r2SCANh predicts that monoclinic FrRb$_{11}$(OCN)$_{12}$ (C2) has a magnetic moment of 0.00 μB/formula unit.
HSE06 predicts that orthorhombic K$_{2}$TaNbO$_{6}$ (Amm2) has a total spin moment of 0.00 μB/formula unit.
r2SCAN predicts that hexagonal SrHgPb (P6$_{3}$mc) has a total magnetic moment per formula unit of 0.00 μ_B.
r2SCAN gives La2MgMn2P2N2 (I4/mmm) a magnetic moment per formula unit of 0.00 μB.
PBEsol gives orthorhombic Ti$_{5}$B$_{6}$ (Cmmm) a total spin moment of 0.00 μB per formula unit.
r2SCAN+rVV10 gives triclinic C$_{24}$H$_{36}$CoN$_{2}$O$_{8}$ (P1) a total magnetic moment of 3.00 μB/formula unit.
r2SCAN+rVV10 predicts that tetragonal TbSb$_{2}$ (P4/nmm) (remark: 4f moments left out) has a total spin moment of 0.00 μB per formula unit.
r2SCAN predicts that monoclinic Zn$_{6}$Ge$_{5}$SiAs$_{12}$ (C2) has a magnetic moment per formula unit of 0.00 μB.
r2SCAN gives orthorhombic NaCuMg$_{3}$Se$_{4}$ (Pmm2) a total spin moment per formula unit of 0.00 μB.
r2SCAN predicts that Na2TbAu2Te4 (C2/m, no. 12) (remark: 4f moments left out) has a magnetic moment of 0.00 μB per formula unit.
r2SCAN+rVV10 predicts that tetragonal KFeI$_{4}$ (P4/nbm) has a total spin moment of 0.00 μB per formula unit.
HSE06 gives monoclinic CsVS$_{2}$ (C2/c) a total magnetic moment of 0.01 μB/formula unit.
r2SCAN predicts that CsAgCoF6 (P41) has a total spin moment of 0.00 μB per formula unit.
r2SCAN predicts that Y2MgAl3 (R-3m) has a total magnetic moment of 0.00 μB per formula unit.
r2SCAN+rVV10 predicts that orthorhombic CrTh$_{2}$N$_{3}$ (Immm) has a total magnetic moment of 0.00 μB per formula unit.
r2SCAN+rVV10 predicts that Ba(OH)2·2H2O (Pm) has a total spin moment per formula unit of 0.00 μB.
RPBE predicts that trigonal CrTiHfN$_{3}$ (P3m1) (remark: another spin order may be lower) has a total magnetic moment of 2.02 μB/formula unit.
PBE+U predicts that monoclinic V$_{3}$Cu$_{3}$AlO$_{8}$ (C2/m) (remark: another spin order may be lower) has a total magnetic moment per formula unit of 1.26 μB.
r2SCAN gives tetragonal Hf$_{10}$MnSb$_{5}$ (I422) a magnetic moment per formula unit of 0.00 μB.
r2SCAN gives tetragonal AgPbBiF$_{8}$ (I$\bar{4}$) a net magnetic moment of 0.00 μB per formula unit.
r2SCAN gives CuCo5 (Cmmm) (remark: another spin order may be lower) a total spin moment of 9.26 μB per formula unit.
r2SCAN predicts that TiSe (R-3m) has a net magnetic moment of 0.00 μB/formula unit.
r2SCAN predicts that orthorhombic LiC$_{10}$ (Cmmm) has a total spin moment of 0.00 μB per formula unit.
r2SCAN predicts that K2PtCl6-type K$_{2}$RuBr$_{6}$ (remark: another spin order may be lower) has a total magnetic moment of 2.00 μB/formula unit.
HSEsol predicts that trigonal NaAu$_{3}$Te$_{2}$ (P$\bar{3}$m1) has a net moment per formula unit of 0.00 μB.
r2SCAN predicts that tetragonal Ti$_{5}$SiAs$_{2}$ (I4/mcm) has a magnetic moment of 0.00 μB per formula unit.
HSE06 gives monoclinic Li$_{3}$CrMo$_{2}$O$_{6}$ (C2/m) (remark: not the ground state; doubtful) a net magnetic moment of 1.00 μB/formula unit.
r2SCAN gives trigonal LiHf$_{4}$TiCo$_{5}$Sb$_{4}$Te$_{2}$ (P3m1) a total magnetic moment of 0.00 μB/formula unit.
r2SCAN gives ScGa5As (P-1) a magnetic moment of 0.00 μB per formula unit.
HSE06+D3 gives trigonal Li$_{4}$Be$_{2}$As$_{2}$S (P$\bar{3}$m1) a total spin moment of 0.00 μB per formula unit.
r2SCAN predicts that monoclinic HoAgSe$_{2}$ (P2$_{1}$/c) (remark: 4f moments left out) has a magnetic moment per formula unit of 0.00 μB.
LDA predicts that Mn2STe (Cm) has a magnetic moment of 0.00 μB/formula unit.